{"formula": "GaP(100) deposited on InPO4(011)", "xc": "r²SCAN+rVV10", "shortest distance across [Å]": 1.96}
{"formula": "TaSb2(20-1) deposited on SiC(110) [F-43m]", "xc": "r²SCAN+rVV10", "shortest distance across [Å]": 2.18, "interface dipole [eV]": -0.17}
{"formula": "SiO2(100) [I-42d] deposited on AlGaAs2(100) [zincblende (110)]", "xc": "r²SCAN+rVV10", "shortest distance across [Å]": 1.73}
{"formula": "Ba3SiO5(112) deposited on cubic CdSe(110)", "xc": "r²SCAN+rVV10", "shortest distance across [Å]": 2.16, "interface dipole [eV]": -2.43}
{"formula": "YPd3(111) deposited on Li3As(0001)", "xc": "r²SCAN+rVV10", "shortest distance across [Å]": 2.37, "interface dipole [eV]": 2.10}
{"formula": "WC(10-10) deposited on TaN(10-10) [P-6m2]", "xc": "r²SCAN+rVV10", "shortest distance across [Å]": 2.23}
{"formula": "TaTe4(110) deposited on LaN(100)", "xc": "r²SCAN+rVV10", "shortest distance across [Å]": 2.12, "interface dipole [eV]": 1.02}
{"formula": "Rh2P(111) deposited on Ag2GeS3(010)", "xc": "r²SCAN+rVV10", "shortest distance across [Å]": 2.33, "interface dipole [eV]": -0.51}
{"formula": "I-42d MgSiAs2(001) on P4mm PbTiO3(210)", "xc": "r²SCAN+rVV10", "shortest distance across [Å]": 1.65, "interface dipole [eV]": 0.58}
{"formula": "Re(10-10) deposited on CuNbO3(021)", "xc": "r²SCAN+rVV10", "shortest distance across [Å]": 1.98, "interface dipole [eV]": 0.0676}
{"formula": "NbAs2(20-1) deposited on BiInO3(100)", "xc": "r²SCAN+rVV10", "shortest distance across [Å]": 1.80, "interface dipole [eV]": 0.36}
{"formula": "Pb2ZrTiO6(100) [perovskite (110)] deposited on LaInO3(100)", "xc": "r²SCAN+rVV10", "shortest distance across [Å]": 2.01}
{"formula": "Lu(0001) deposited on AlN(0001)A", "xc": "r²SCAN+rVV10", "shortest distance across [Å]": 2.19}
{"formula": "Pnma Ni2Si(001) on P2/c ScNbO4(110)", "xc": "r²SCAN+rVV10", "shortest distance across [Å]": 1.67, "interface dipole [eV]": 0.42}
{"formula": "I4/mmm ZrH2(112) on Pm-3m TlBr(110)", "xc": "r²SCAN+rVV10", "shortest distance across [Å]": 2.66}
{"formula": "ZrRu(110) deposited on ZrOS(110)", "xc": "r²SCAN+rVV10", "shortest distance across [Å]": 2.32, "interface dipole [eV]": 0.16}
{"formula": "I4/mmm NbPd3(001) on F-43m GaAs(110)", "xc": "r²SCAN+rVV10", "shortest distance across [Å]": 2.38, "interface dipole [eV]": 0.51}
{"formula": "Cu2O(110) deposited on HfS3(001)", "xc": "r²SCAN+rVV10", "shortest distance across [Å]": 2.17}
{"formula": "MgGeP2(001) deposited on SrTiO3(100), lattice match 2", "xc": "r²SCAN+rVV10", "shortest distance across [Å]": 1.69}
{"formula": "LaRh2(110) deposited on CaTiO3(100)", "xc": "r²SCAN+rVV10", "shortest distance across [Å]": 2.25, "interface dipole [eV]": -0.28}
{"formula": "Nb2Se3(10-1) deposited on Bi12SiO20(100)", "xc": "r²SCAN+rVV10", "shortest distance across [Å]": 2.09, "interface dipole [eV]": 0.85}
{"formula": "LaRh(001) deposited on 6H SiC(10-10)", "xc": "r²SCAN+rVV10", "shortest distance across [Å]": 2.28}
{"formula": "NbSb2(20-1) deposited on AgScO2(01-12)", "xc": "r²SCAN+rVV10", "shortest distance across [Å]": 2.06, "interface dipole [eV]": 1.15}
{"formula": "Gd2BiO2(101) deposited on HfO2(010) [Pbca]", "xc": "r²SCAN+rVV10", "shortest distance across [Å]": 2.04, "interface dipole [eV]": -1.50}
{"formula": "Ti3AlN(111) deposited on HfSe2(0001)", "xc": "r²SCAN+rVV10", "shortest distance across [Å]": 2.49, "interface dipole [eV]": -0.43}
{"formula": "P63/mmc ScTe(10-11) on Fm-3m MgO(100)", "xc": "r²SCAN+rVV10", "shortest distance across [Å]": 2.11, "interface dipole [eV]": 2.09}